Calculated properties

We ran r2SCAN+rVV10 on monoclinic YbSc₂ZrS₆ [C2/m, monoclinic] and found that its density is 4.06 g/cm³, its energy above competing phases is -12 meV/atom, its cohesive energy is 5.68 eV/atom and its states at Fermi level is 0.32 per eV per atom.

We ran r2SCAN with HSE06 band edges on the O self-interstitial (Oᵢ) in orthorhombic magnesium diselenite (MgSe₂O₅) [Pbcn, orthorhombic] (in the growth that favours it most) (remark: further charges may be stable) and found that its formation energy with Fermi level in mid gap is 2.53 eV.

When WMo3Te2Se6 [P-6m2] is calculated with r2SCAN+rVV10, the bulk over shear modulus is 1.39, the longitudinal sound speed is 3.51 km/s, the transverse sound speed is 2.13 km/s, the mean sound speed is 2.35 km/s, the Debye temperature is 251 K and the minimum lattice thermal conductivity is 0.55 W/(m K).

When Al3Sn(BO3)4 [R32] is calculated with hybrid DFT (HSE06), the calculated band gap is 1.1 eV.